Computed values

* C8H20NiO4P2S4 in No. 14: HSE theoretical smallest direct gap 3.55 eV, theoretical band-gap energy (incl. SOC) 3.50 eV
* MgGaAlTe2Se2 in No. 1, electrons: r2SCAN with spin–orbit coupling largest ratio of power factor to scattering time at 300 K with a thermopower of at least 100 μV/K in magnitude 3.3 ×10¹⁰ W/(m K² s)
* Al2VO5 in No. 63: HSE06, on the structure from r2SCAN+U electronic part of the relative permittivity (ε_el) 3.92
* La3Ir2In4 in No. 174: r²SCAN theoretical band-gap energy (incl. SOC) 0.00 eV
* Ca2Pd2Ge in No. 43, holes: HSE06 with spin–orbit coupling thermoelectric power (TEP) at 600 K with doping of 1e+18 per cubic centimetre -14 uV/K, thermoelectric power (TEP) at 600 K with doping of 1e+19 per cubic centimetre -13 uV/K, thermoelectric power (TEP) at 600 K with doping of 1e+20 per cubic centimetre -2 uV/K, thermoelectric power (TEP) at 600 K with doping of 1e+21 per cubic centimetre 47 uV/K
* Fe2Pd2Au in No. 12: r²SCAN ρ × λ (worst axis) 12.4 ×10⁻¹⁶ Ω m², spin polarization P of the electric current 72 %
* TmCuS2 in No. 62: r²SCAN hole effective mass along the b axis 0.74 m_0, hole mass parallel to the c-axis 1.3 m_0, effective mass of holes in the a direction 2.1 m_0
* Hg2PuO5 in No. 15: r²SCAN E_form -1.5 eV atom⁻¹
* EuCoOS in No. 186: r²SCAN EFG tensor eigenvalue V_zz for Co 1.59 ×10²¹ V/m², EFG asymmetry (Co) 0.00, Co NQCC (absolute value) 16.2 MHz, highest NQR transition frequency for Co 3.47 MHz, EFG tensor eigenvalue V_zz for O 3.30 ×10²¹ V/m², EFG asymmetry (O) 0.00
* Sc3Zr2Zn3 in Immm: r²SCAN D(E_F) 0.67 per eV per atom
* Sr2AuZn4Sn3 in No. 115, neutral vacant Sr site, supercell of 30 atoms: r²SCAN average nearest-neighbor outward relaxation at the defect site -0.009 Å, max. displacement of host atoms 0.134 Å
* Sr2AgAu3Ge4 in P-4m2: r²SCAN imaginary part of the interband dielectric function at 3 eV 10, imaginary part of the interband dielectric function at 5 eV 6.9